First-principles data

r2SCAN with the coupling to phonons run on Rb3Ag (space group P21/m), spin-orbit: if heavy finished: linear specific heat coefficient γ_el (r2SCAN, incl. any SOC correction) = 5.57 mJ/(mol K²)